First-principles data

| Crystal | System | Method | Lowest obtained energy ΔE$_{min}$ at 3.23 Å defect spacing and charge +1, measured from the closest-pair configuration [eV] | Lowest obtained energy ΔE$_{min}$ at 3.79 Å defect spacing and charge +1, measured from the closest-pair configuration [eV] | Lowest obtained energy ΔE$_{min}$ at 4.57 Å defect spacing and charge +1, measured from the closest-pair configuration [eV] |
|---|---|---|---|---|---|
| ZnO | sodium–vacancy defect pair (Na$_{Zn}$–V$_{O}$) | DFT-r2SCAN | 0.44 | 0.53 | 0.55 |